Calculated properties

Task: estimate the r²SCAN result for monoclinic Zn$_{6}$S$_{5}$Te (Cm, no. 8).
Answer: lowest zone-center optical phonon frequency (negative if imaginary) 48.89 cm^-1, ε$_{∞}$ (isotropic average) 5.882 and direction-averaged n(0) 2.425

Q: What does r²SCAN give for Y6NiPd2 (P21/c)?
A: The magnetization is 0.044 T and the spin polarisation P(E$_{F}$) is 7 %.

Q: What does r2SCAN+rVV10 give for Pd(111) deposited on fluorite-type SrF$_{2}$(110) (remark: this method failed a lab check: a work of adhesion's change between two substrates)?
A: The interfacial cleavage energy is 0.57 J/m², the W$_{ad}$ (capped at 2γ_metal) is 0.57 J/m² and the Young's contact angle is 134 degrees.

Q: What does r²SCAN give for YOF (Pnma)?
A: The electron effective mass m$_{e}$* along the a direction is 1.8 m0, the m$_{e}$* along b is 2.9 m0 and the c-axis electron effective mass is 21 m0.

Q: What does PBEsol+DMFT at 600 K with a fixed double counting, paramagnetic give for cubic Rh$_{2}$As (Fm$\bar{3}$m, no. 225)?
A: The paramagnetic DMFT band gap is 0.0 eV, the DMFT mass renormalization is 1.14, the DMFT electronic specific heat coefficient per formula unit is 2.8 mJ/(mol K²), the maximum DMFT instantaneous local moment √⟨m_z²⟩ is 1.21 Bohr magnetons and the largest persistent on-site moment along one axis in the paramagnetic DMFT solution is 0.04 Bohr magnetons.

Q: What does HSE06 give for CsHI2 (I4/mcm) (-0.5% uniaxial strain along [100])?
A: The conduction-band effective mass is 0.66 m0.

Q: What does HSE06 give for the point defect Ho$_{\mathrm{Sr}}$ in monoclinic SrCuInS$_{3}$ (P2$_{1}$/m, no. 11) (remark: 4f levels left out)?
A: The ε(−1/+1) − E$_{v}$ is 1.51 eV and the E$_{c}$ − ε(−1/+1) is 0.16 eV.

Q: What does MACE-MPA-0 (machine-learned potential) give for cubic Mn$_{6}$PtAl (Pm$\bar{3}$, no. 200)?
A: The compression modulus is 113 GPa.

Task: estimate the HSE06 result for the (100) facet of monoclinic Mg$_{2}$Sn$_{2}$AsP$_{3}$ (C2, no. 5) (terminated by a half-occupied layer of AsP over MgSn, from the bulk band edges).
Answer: CBM depth below vacuum 3.87 eV

Task: estimate the r2SCAN+U+rVV10 result for triclinic KCu$_{2}$MnCl$_{8}$ (P$\bar{1}$, no. 2).
Answer: d$_{NN}$(Cu–Cl) 2.29 Å, d$_{NN}$(Mn–Cl) 2.30 Å and d$_{NN}$(K–Cl) 3.19 Å

Q: What does r2SCAN+rVV10 give for amorphous IGTO (In:Sn:Ga = 41:36:23) (remark: a learned potential made the glass; this method failed its lab check; its conductivities tend to be low)?
A: The Allen–Feldman thermal conductivity κ$_{AF}$ at T = 600 K is 0.893 W/(m K).

Q: What does LDA give for cubic Ba$_{2}$TiSnS$_{6}$ (Fm$\bar{3}$m, no. 225)?
A: The lowest zone-center optical phonon frequency (negative if imaginary) is -133.2 cm^-1.

Task: estimate the r2SCAN + SOC result for orthorhombic C$_{8}$H$_{4}$N$_{2}$ (Pmn2$_{1}$, no. 31).
Answer: valence-band spin splitting 0.00 meV and conduction-band spin splitting 0.00 meV

Task: estimate the r²SCAN result for hexagonal SrPtO$_{3}$ (P6$_{3}$mc, no. 186).
Answer: E$_{form}$ -1.66 eV/atom

Task: estimate the OFR2 result for rhombohedral Ge$_{4}$STe$_{3}$ (R3m, no. 160) ((0001) biaxial strain, ε = -0.5%).
Answer: E$_{strain}$ 0.300 meV per atom and avg. in-plane stress (+ = tension) -0.345 GPa

Q: What does PBEsol give for Cu2STe (P-4m2)?
A: The lowest zone-center optical phonon frequency (negative if imaginary) is 71.25 cm^-1, the ab-plane electron-phonon resistivity at room temperature is 20.31 μΩ cm, the phonon-induced electrical resistivity in the c direction at room temperature is 39.81 μΩ cm, the λ$_{e}$-ph is 0.483 and the electron mean free path at room temperature is 6.451 nm.

Task: estimate the HSE06 result for monoclinic InTiSnCl$_{6}$ (C2, no. 5).
Answer: calculated minimum direct band gap 2.61 eV and calculated band gap in the presence of spin-orbit coupling 2.44 eV

Task: estimate the LDA result for orthorhombic GaAl$_{5}$P$_{3}$As$_{3}$ (Pmm2, no. 25).
Answer: directionally averaged hole effective mass (harmonic mean) 0.335 m0

Q: What does r2SCAN+rVV10 with HSE06 band edges give for the ZnO(10$\bar{1}$0)/InTaO$_{4}$(010) heterointerface?
A: The valence-band offset (ZnO minus InTaO$_{4}$) is 1.30 eV and the conduction-band offset (ZnO minus InTaO$_{4}$) is -1.53 eV.

Q: What does r2SCAN+D4 give for triclinic AgBi$_{2}$F$_{12}$ (P$\bar{1}$, no. 2)?
A: The compression modulus is 20 GPa.

Task: estimate the LDA result for cubic SrSnBr$_{6}$ (Fm$\bar{3}$m, no. 225).
Answer: lowest zone-center optical phonon frequency (negative if imaginary) -36.79 cm^-1 and birefringence (n$_{e}$ − n$_{o}$) 0.000

Q: What does r²SCAN give for the (010) facet of orthorhombic NaLaRh$_{2}$O$_{6}$ (Pmn2$_{1}$, no. 31)?
A: The surface energy σ is 1.23 J/m².

Task: estimate the HSE06 result for orthorhombic Sc$_{2}$ZrS$_{4}$ (Cmmm, no. 65) (remark: without LO-TO splitting).
Answer: highest optical phonon frequency at Γ 344 cm^-1

Q: What does PBEsol give for the point defect V$_{\mathrm{Pt}}^{×}$ (5-fold site) in tetragonal Ca$_{2}$RuPt$_{3}$Si$_{4}$ (P$\bar{4}$m2, no. 115) (simulation box of 30 atoms)?
A: The density of states within about 0.4 eV of the Fermi energy is 0.369 states/eV per atom.

Task: estimate the HISS result for Ga4Al2Sb3P3 (P3m1).
Answer: conduction-band effective mass 0.20 m0

Task: estimate the LDA result for tetragonal RuFe$_{3}$Al$_{4}$ (P4/mmm, no. 123).
Answer: density of states within about 0.2 eV of the Fermi energy 1.063 states/eV per atom, spin polarization near E$_{F}$ -49.11 % and largest local magnetic moment (spin contribution) 0.696 Bohr magnetons

Task: estimate the r²SCAN result for monoclinic Sr$_{2}$Cu(BO$_{3}$)$_{2}$ (C2/m, no. 12) (600 K).
Answer: 50% thermal conductivity accumulation frequency at 100 nm grain size 86 cm^-1 and 90% thermal conductivity accumulation frequency at 100 nm grain size 364 cm^-1

Q: What does r²SCAN give for orthorhombic Mn$_{2}$CoPt$_{5}$ (Pbam, no. 55)?
A: The average volume per atom is 14.6 A^3/atom.

Task: estimate the r2SCAN+rVV10 result for monoclinic C$_{13}$H$_{12}$BrN$_{3}$O$_{4}$ (Cc, no. 9).
Answer: energy above the convex hull 363 meV per atom, atomisation energy per atom 4.87 eV/atom and volumetric mass density 1.75 g/cm³

Task: estimate the rVV10 result for a sheet of SbBO3 (P-1) (1 layer).
Answer: E$_{vac}$ − E$_{VBM}$ 5.98 eV

Task: estimate the r²SCAN result for orthorhombic Sc$_{5}$Ga$_{2}$Sb$_{2}$ (Cmce, no. 64).
Answer: ρλ figure of merit along the worst transport axis 130 ×10⁻¹⁶ Ω m² and charge-current spin polarization P$_{j}$ 68 %

Q: What does r2SCAN with HSE06 band edges give for the point defect V$_{\mathrm{S}}$ in paracostibite cobalt antimony sulfide (at the allowed chemical potentials that minimize its formation energy) (remark: further charges may be stable)?
A: The ΔE$_{f}$(q = 0) with the Fermi energy at the VBM is 2.50 eV, the ΔE$_{f}$(q = -1) with the Fermi energy at the VBM is 3.10 eV and the ΔE$_{f}$(q = -3) with the Fermi energy at the VBM is 5.39 eV.